Formula; Space group; Theory; Result
MgCaSrAsSb; Cmc21; vdW-DF3-opt2; "volume of the unit cell 579.0 Å³; number of formula units Z 4"
ZnMgTe2; R3m; PET-OMAD-S (machine-learned potential); "volume of the unit cell (hexagonal axes) 367.2 Å³; number of formula units Z 3"
LuCu5; F-43m; HSE06; "volume of the unit cell 345.4 Å³; number of atoms in the cell 24; volume per atom 14.39 Å³"
Ga2Rh2Sr; Fddd; r2SCAN; "volume of the unit cell (Z = 8) 815.3 Å³; volume per atom 20.38 Å³"
AgIn3La2S8; Imm2; r2SCAN; volume of the unit cell (28 atoms) 725.1 Å³
AlInAsBi; Pmm2; PET-MAD-S 1.6 (machine-learned potential); volume of the unit cell (4 atoms) 120.0 Å³
Re2Yb5O12; C2/m; r2SCAN; volume of the unit cell (Z = 2) 484.1 Å³
LiMg4ScP4O16; P-1; r2SCAN; volume of the unit cell (26 atoms) 325.8 Å³
CuMo4; I4/m; PET-OMat-S (machine-learned potential); "volume of the unit cell 151.8 Å³; number of atoms in the cell 10; volume per atom 15.18 Å³"
A15 IrTi3; -; SevenNet-l3i5 (machine-learned potential); volume of the unit cell (Z = 2) 126.2 Å³
ordered In0.25Ga0.75Sb; Pmm2; PBE+D3; volume of the unit cell (8 atoms) 249.6 Å³
GaHBr; Immm; r2SCAN; "volume of the unit cell 335.2 Å³; number of atoms in the cell 12"
BiAgGeTe3; Imm2; r²SCAN+rVV10; volume of the unit cell (Z = 2) 339.6 Å³
C13H13AgN6O4; P-1; r²SCAN+rVV10; "volume of the unit cell 699.3 Å³; number of atoms in the cell 74"
Na2AgSnCl6; R3; r²SCAN+rVV10; "volume of the unit cell (hexagonal axes, 30 atoms) 745.2 Å³; volume per atom 24.84 Å³"
bcc gold; -; PET-OMat-S (machine-learned potential); volume of the unit cell (2 atoms) 36.01 Å³
LaTcO2N; P212121; r2SCAN; "volume of the unit cell 251.2 Å³; number of formula units Z 4"
AmCe6O12; R-3; r²SCAN+U; "volume of the unit cell (hexagonal axes, 57 atoms) 884.6 Å³; volume per atom 15.52 Å³"
magnesium germanium diphosphide; I-42d; r2SCAN; volume of the unit cell (Z = 4) 351.8 Å³
GaHgBaLiPo4; I-4; HSE06+D3; "volume of the unit cell 521.8 Å³; number of atoms in the cell 16"
AgAlO2; Pna21; r2SCAN; volume of the unit cell (Z = 4) 203.7 Å³
Pa2La2Te7; Imm2; r²SCAN+rVV10; "volume of the unit cell 703.3 Å³; number of formula units Z 2; volume per atom 31.97 Å³"
2H delafossite silver cobaltite; -; r²SCAN+U; "volume of the unit cell 87.20 Å³; number of formula units Z 2; volume per atom 10.90 Å³"
SnMo3S8; Imm2; r²SCAN+D3(BJ)-ATM; "volume of the unit cell 465.3 Å³; number of formula units Z 2"